First-principles data

| formula | space group | functional | result |
|---|---|---|---|
| TcAl12 | Im-3, cubic | r2SCAN meta-GGA | D_calc 3.35 g/cm3; decomposition energy ΔEd (compound minus competing phases) -18 meV/atom; cohesive energy Ec 3.97 eV/atom; total DOS at the Fermi energy 0.21 per eV per atom |
| ordered GeI1.5Br0.5 | R-3m, rhombohedral | r²SCAN+rVV10 | total magnetic moment per atom 0.0 Bohr magnetons per atom |